Simulation summary

PW91 gives AlGaN3Sc (P3m1, trigonal) (remark: doubtful: it includes the strain energy of another functional's geometry) a formation energy of -1.01 eV/atom. DFT (r2SCAN) gives ZnBe2N2 (Pnma) a net magnetic moment of 0.00 μB/atom. PBEsol on HSE06 bands + SOC gives B3 BeTe (ε_biax = +0.8% in the (001) plane) an electron mobility at 300 K (mean over directions) of 506.4 cm²/(V s), an electron mobility at 300 K (in the strained plane, on average) of 681.9 cm²/(V s), an electron mobility at 300 K (normal to the strained plane) of 155.3 cm²/(V s), a hole mobility at 300 K (mean over directions) of 673.6 cm²/(V s), a hole mobility at 300 K (in the strained plane, on average) of 652.0 cm²/(V s) and a hole mobility at 300 K (normal to the strained plane) of 716.7 cm²/(V s). In the lab, unstrained BeTe (zincblende, F-43m) shows a hole mobility of 20 cm²/(V s) (298 K). DFT (r2SCAN) gives PtBiSb (P213) a computed band gap of 0.00 eV. r2SCAN+rVV10 gives B4Ta3Ti (Pmm2, orthorhombic) a formation energy of -0.92 eV/atom. r2SCAN+rVV10 gives BaBi8La7 (Pmmm, orthorhombic) a volume of 37.3 Å³/atom. hybrid DFT (HSE06) gives TmAg2AsS4 (P1) (remark: 4f levels left out) a computed band gap of 1.58 eV. r2SCAN+rVV10 gives GaPoTi (P4/nmm, tetragonal) (remark: the magnetic order is undecided) a largest atomic moment of 0.22 μB, a magnetisation of 0.00 T, a size of the spin polarisation at Fermi level of 0.0 % and a lead of parallel spins over the best other order of 0.0 meV per magnetic atom.